First-principles data

r²SCAN run on Cs3MnH5 (cesium manganese hydride) (No. 140) finished: % change in a per 1% change in cell volume = 0.38, Δc/c0 in percent at a ΔV/V0 of 1% = 0.24
r2SCAN+U run on Sr3Ni2O6 (strontium nickel oxide) (No. 167) finished: % change in a per 1% change in cell volume = 0.35, Δc/c0 in percent at a ΔV/V0 of 1% = 0.30
r²SCAN run on orthorhombic calcium hafnate (No. 62) finished: % change in a per 1% change in cell volume = 0.29, per cent change in b-axis length for a unit-cell volume change of 1 per cent = 0.35, Δc/c0 in percent at a ΔV/V0 of 1% = 0.36
r²SCAN run on intermetallic La3Ru (No. 62) finished: % change in a per 1% change in cell volume = 0.26, per cent change in b-axis length for a unit-cell volume change of 1 per cent = 0.34, Δc/c0 in percent at a ΔV/V0 of 1% = 0.39
r²SCAN run on intermetallic Y5Pb3 (No. 193) finished: % change in a per 1% change in cell volume = 0.27, Δc/c0 in percent at a ΔV/V0 of 1% = 0.45
r²SCAN run on SrPt(BO3)2 (No. 148) finished: % change in a per 1% change in cell volume = 0.18, Δc/c0 in percent at a ΔV/V0 of 1% = 0.65
r²SCAN run on intermetallic Zr3Rh4 (No. 148) finished: % change in a per 1% change in cell volume = 0.34, Δc/c0 in percent at a ΔV/V0 of 1% = 0.32